{"formula": "AlGaRu2", "sg": "Fm-3m, no. 225", "xc": "PET-OMAD-S (machine-learned potential)", "volume of the unit cell [Å³]": 211.9, "number of formula units Z": 4}
{"formula": "AlPd2Hf", "sg": "P63/mmc, no. 194", "xc": "PET-MAD-S 1.6 (machine-learned potential)", "volume of the unit cell [Å³]": 134.0, "number of atoms in the cell": 8}
{"formula": "BaCdIn", "sg": "C2/m", "xc": "r2SCAN", "volume of the unit cell [Å³]": 390.0, "number of atoms in the cell": 12}
{"formula": "antifluorite potassium telluride", "xc": "r2SCAN+D4", "volume of the unit cell (Z = 4) [Å³]": 541.8}
{"formula": "Pt3Zr2S5Se5", "sg": "P3m1, no. 156", "xc": "r2SCAN+D3(BJ)", "volume of the unit cell (15 atoms) [Å³]": 319.8, "volume per atom [Å³]": 21.32}
{"formula": "Ga2AlP3", "sg": "Cmc21, no. 36", "xc": "GFN1-xTB (tight binding)", "volume of the unit cell (Z = 4) [Å³]": 530.6, "volume per atom [Å³]": 22.11}
{"formula": "Hg3LiS3I", "sg": "R3m, no. 160", "xc": "r2SCAN", "volume of the unit cell (hexagonal axes, 24 atoms) [Å³]": 651.1}
{"formula": "La3Si3Sb", "sg": "Cmcm, no. 63", "xc": "r2SCAN", "volume of the unit cell (140 atoms) [Å³]": 3780}